First-principles data

| Crystal | Space group | System | Method | Cost of the cheapest exchange of two atoms by a learned potential [eV] | Height of the lowest other order in a small cell by a learned potential [meV per atom] |
|---|---|---|---|---|---|
| LiSrAuSnP | P4/nmm, tetragonal | pair: Au Li | a learned potential | 0.68 | 70 |